Simulation summary

Compound & Space group & Theory & Result \\
\hline
trigonal Sn$_2$TiTaC$_4$ & P3m1 & r2SCAN+rVV10 & unit-cell volume (Z = 1) 118.0 Å³; volume per atom 14.75 Å³ \\
orthorhombic TaSr$_2$NO$_3$ & Cmcm & r2SCAN & unit-cell volume 415.2 Å³; number of atoms in the cell 28 \\
trigonal In$_4$Te$_2$SeS & P3m1 & optB86b-vdW & unit-cell volume 254.3 Å³; number of atoms in the cell 8; volume per atom 31.78 Å³ \\
La2PdCuGe2 & P-6m2 & SOGGA & unit-cell volume (Z = 1) 129.6 Å³ \\